Computed values

1. CsAsF4 (C2): PBEsol (remark: doubtful) directional harmonic mean hole mass ⟨1/m_h*⟩⁻¹ 5.737 m_0
2. LaCu9Zn2 (I41/amd): r²SCAN Zn 3d orbital occupancy per atom 10, DOS-weighted average of E − E_F over occupied Zn 3d states -7.65 eV
3. ilmenite-type MgGeO₃ (R3̄, #148): r²SCAN V_zz at the Mg nucleus 0.47 ×10²¹ V/m², (V_xx − V_yy)/V_zz at the Mg site 0.00, Mg quadrupolar coupling magnitude 2.28 MHz, Mg NQR frequency ν_NQR (highest line) 0.685 MHz, V_zz at the Ge nucleus 1.81 ×10²¹ V/m², (V_xx − V_yy)/V_zz at the Ge site 0.00
4. Cu₇BaK₃S₆ (C2/m, #12): r²SCAN (remark: without LO-TO splitting) ω_max(Γ) 384 cm^-1
5. P21/c Pd7Se2(001) on C2/m CuAl(10-1): r2SCAN+rVV10 work per unit area to separate the interface into two free surfaces 3.72 J m⁻², shortest interfacial contact distance 2.38 Å, Φ(Pd₇Se₂) − Φ(CuAl) 0.265 eV
6. PuPm₂Sr₃N₆ (C2/m, #12): r²SCAN nearest-neighbour bond length d(Pu–N) 2.20 Å, nearest-neighbour bond length d(Pm–N) 2.48 Å, nearest-neighbour bond length d(Sr–N) 2.62 Å
7. amorphous 19Ga₂O₃–33.3SiO₂–23.8WO₃–23.8ZnO (mol%): r2SCAN+rVV10 (remark: a learned potential made the glass) mass density ρ_m 4.63 g/cm³
8. MnMg₂N₃ (Cmc2₁, #36): r²SCAN effective mass of electrons 1.80 m_0
9. Mo₂WSe₂S₄ (P3m1, #156): r2SCAN+rVV10 centroid of the occupied S 3p PDOS (E_VBM = 0) -4.06 eV
10. CuLaTeS (P2₁/c, #14), Mg at the La position (Mg(La)), Δμ at the growth limit of lowest defect ΔH_f: r2SCAN with HSE06 band edges formation energy at the VBM for charge state 0 1.57 eV, formation energy at the VBM for charge state -1 1.59 eV
11. MoSn₂Ba₃O₉ (C2/m, #12): r2SCAN+U rms vibrational amplitude of barium along a single axis at T = 0 K 0.035 Å, rms vibrational amplitude of tin along a single axis at T = 0 K 0.028 Å, rms vibrational amplitude of molybdenum along a single axis at T = 0 K 0.029 Å, rms vibrational amplitude of oxygen along a single axis at T = 0 K 0.060 Å
12. Ca2ZnAl7 (P-4m2): r²SCAN real part of the dielectric constant at a wavelength of 633 nm 8.6, imaginary part of the dielectric function at 633 nm 36
13. SnIn₂ZnP₄ (I4̄2m, #121), Fe at the Sn position (Fe(Sn)), Δμ at the growth limit of lowest defect ΔH_f: r2SCAN with HSE06 band edges formation energy at the VBM for charge state +2 2.43 eV, formation energy at the VBM for charge state +1 2.10 eV, formation energy at the VBM for charge state 0 2.08 eV, formation energy at the VBM for charge state -1 2.36 eV, formation energy at the VBM for charge state -2 3.76 eV, formation energy at the VBM for charge state -3 6.10 eV
14. ordered Cd₀.₅Hg₀.₅S (R3m, #160), +0.75% (101̄0) biaxial strain: SevenNet-l3i5 (machine-learned potential) atomic volume 26.9 Å^3/atom
15. ordered Mg₀.₅Hg₀.₅I (R3̄m, #166): r2SCAN+rVV10 Bader partial charge averaged over Mg sites 1.68 e, Bader partial charge averaged over Hg sites -0.01 e, Bader partial charge averaged over I sites -0.83 e
16. zinc-blende ZnTe(110) with a tetragonal HfO₂(100) overlayer: r2SCAN+rVV10 work per unit area to separate the interface into two free surfaces 0.71 J m⁻², shortest interfacial contact distance 1.85 Å, interfacial dipole energy -1.66 eV
17. C6H18ClN3O7S (P31c): r2SCAN+rVV10 elastic stiffness C11 56.2 GPa, elastic stiffness C12 28.6 GPa, elastic stiffness C13 17.6 GPa, elastic stiffness C33 47.0 GPa, elastic stiffness C44 14.4 GPa, elastic stiffness C15 3.6 GPa
18. Sr4SbAsO (I4mm), Sr vacancy, site 4b at 0 0.5 0.16: r2SCAN+rVV10 with HSE06 band edges (remark: further charges may be stable) no-phonon line energy for electron trapping by the defect in charge state -1 1.35 eV, d_FC (electron capture, initial charge state -1) 0.33 eV, average phonon energy for electron capture in charge state -1 23 meV, lower bound to the Huang-Rhys S factor for electron capture at a centre in charge state -1 14.1, classical CC-diagram barrier to nonradiative electron trapping by a defect of charge -1 0.80 eV, PL peak position for radiative electron capture by the -1 charge state 1.02 eV
19. a-La₁₈.₁₈Hf₁₈.₁₈O₆₃.₆₄, O self-interstitial (Oᵢ), arithmetic mean over sites, Fermi level at E_V, with respect to molecular O₂: r²SCAN (remark: the same calculation in HSE06 failed its lab check; a learned potential made the glass) formation energy in charge state +1 0.03 eV, formation energy in charge state 0 0.06 eV, formation energy in charge state -1 1.27 eV, formation energy in charge state -2 1.88 eV
20. γ0-MgLi₂SiO₄, p-type carriers: r2SCAN with spin–orbit coupling (remark: The holes are so heavy that they may hop rather than move in bands, which the calculation assumes) (S²σ/τ)_max at T = 300 K 12 ×10¹⁰ W/(m K² s), (S²σ/τ)_max at T = 600 K 14 ×10¹⁰ W/(m K² s), (S²σ/τ)_max at T = 900 K 13 ×10¹⁰ W/(m K² s)
21. Cu₂Mg₂Sr₃As₄ (P3̄m1, #164), Mg-on-Sr antisite defect (Mg(Sr)), Wyckoff 2c, x = 0, y = 0, z = 0.27, in the chemical potential limit that most favors the defect: r2SCAN with HSE06 band edges formation energy with the Fermi level at midgap 1.08 eV
22. PtHfS₃Te (P3m1, #156), under uniaxial strain of +3% in the [0001] direction: HSE12s calculated minimum direct band gap 1.635 eV, median of the energy distribution of optical transitions 3.702 eV
23. CdInLa₂ (P4/mmm, #123): HSE06 (remark: without LO-TO splitting) ω_max(Γ) 104 cm^-1
24. FeCo (Fd-3m): PBEsol room-temperature resistivity 2.7 μΩ·cm; vs lab value: FeCo (phase not stated): resistivity 7 μΩ cm (298 K)
25. Al₂ZnAu₇ (I4/mmm, #139): r²SCAN unscreened plasma energy of the conduction electrons 7.40 eV, smallest eigenvalue of the unscreened plasma frequency tensor 6.76 eV, LSPR quality factor −ε′/ε″ (λ = 633 nm) 2.5, opaque-surface solar absorptance α_sol 16 %, visible light transmittance of a 10 nm film 34 %, spectral extent of optical hyperbolicity 0.00 eV
26. Ti₂GeO₆ (P4₂/mnm, #136), p-type carriers: HSE06 with spin–orbit coupling (S²σ/τ)_max at T = 300 K 5.6 ×10¹⁰ W/(m K² s), (S²σ/τ)_max at T = 600 K 15 ×10¹⁰ W/(m K² s), (S²σ/τ)_max at T = 900 K 26 ×10¹⁰ W/(m K² s)
27. Ag₂EuSi₂ (I4/mmm, #139), -1.6% (110) biaxial strain: PET-OMat-S (machine-learned potential) E_strained − E_unstrained 4.561 meV per atom, mean in-plane stress σ_∥ (positive = tensile) -2.350 GPa
28. Zn₂CuCa (Cmcm, #63): r²SCAN Cu quadrupolar coupling magnitude 22.7 MHz, Cu NQR frequency ν_NQR (highest line) 11.6 MHz, V_zz at the Zn nucleus 3.97 ×10²¹ V/m², (V_xx − V_yy)/V_zz at the Zn site 0.73, Zn quadrupolar coupling magnitude 11.7 MHz, Zn NQR frequency ν_NQR (highest line) 3.24 MHz
29. W₂GaLiO₈ (P2/c, #13), Tb at the Li position (Tb(Li)), Δμ at the growth limit of lowest defect ΔH_f: r2SCAN with HSE06 band edges formation energy at the VBM for charge state +2 -5.77 eV, formation energy at the VBM for charge state +1 -2.17 eV, formation energy at the VBM for charge state 0 2.07 eV
30. Tl₆SeI₄ (P4/mnc, #128): r2SCAN0 lattice constant a 9.328 Å, cell length c 9.926 Å; vs lab value: a = 9.18, c = 9.68 Å
31. Ba2BiScO5 (Cmc21), electrons: HSE06 with spin–orbit coupling thermoelectric power at 600 K and a carrier density of 1e+18 cm⁻³ -684 uV/K, thermoelectric power at 600 K and a carrier density of 1e+19 cm⁻³ -486 uV/K, thermoelectric power at 600 K and a carrier density of 1e+20 cm⁻³ -288 uV/K, thermoelectric power at 600 K and a carrier density of 1e+21 cm⁻³ -99 uV/K
32. Ba3In2Sn7 (R-3m): r²SCAN V_zz at the In nucleus -3.85 ×10²¹ V/m², (V_xx − V_yy)/V_zz at the In site 0.00, In quadrupolar coupling magnitude 71.9 MHz, In NQR frequency ν_NQR (highest line) 12.0 MHz